We ran r2SCAN+rVV10 on cubic beryllium selenide (110) on a cubic germanium(111) substrate and found that its separation work is 0.720 J/m^2, its shortest nearest-neighbour distance across the interface is 2.27 Å and its dipole-induced potential shift at the interface is -0.142 eV.